Computed values

[DFT-r2SCAN] La2YSn (P4/mmm), 119Sn Mössbauer spectrum: Sn isomer shift relative to CaSnO3 or SnO2 = 1.71 mm/s, quadrupole splitting ΔEQ of Sn = 0.13 mm/s, Sn-site Vzz = -1.62 ×10²¹ V/m², asymmetry parameter η of the Sn EFG tensor = 0.00
[DFT-r2SCAN] Ca8CuSn2 (C2/m), 119Sn Mössbauer spectrum: Sn isomer shift relative to CaSnO3 or SnO2 = 1.83 mm/s, quadrupole splitting ΔEQ of Sn = -0.53 mm/s, Sn-site Vzz = 5.67 ×10²¹ V/m², asymmetry parameter η of the Sn EFG tensor = 0.91
[DFT-r2SCAN] Rh6Ga5Sn (Cmmm), 119Sn Mössbauer spectrum: Sn isomer shift relative to CaSnO3 or SnO2 = 1.30 mm/s, quadrupole splitting ΔEQ of Sn = 0.57 mm/s, Sn-site Vzz = -6.89 ×10²¹ V/m², asymmetry parameter η of the Sn EFG tensor = 0.02
[DFT-r2SCAN] La2Ga6Sn (P-3m1), 119Sn Mössbauer spectrum: Sn isomer shift relative to CaSnO3 or SnO2 = 1.90 mm/s, quadrupole splitting ΔEQ of Sn = 0.06 mm/s, Sn-site Vzz = -0.73 ×10²¹ V/m², asymmetry parameter η of the Sn EFG tensor = 0.00